Calculated properties

InBi [No. 129]
functional: rVV10
unit cell volume: 127.1 Å³
number of atoms in the cell: 4
volume per atom: 31.77 Å³

BaNiH4 [No. 63]
functional: DFT (r2SCAN)
cell volume V: 275.0 Å³
number of atoms in the cell: 24

K7Li5Sb4O16 [No. 3]
functional: DFT (r2SCAN)
unit cell volume: 460.7 Å³
number of atoms in the cell: 32

PoTeSe4 [C2]
functional: HSE06+D3(BJ)
cell volume V: 645.7 Å³
number of formula units Z: 4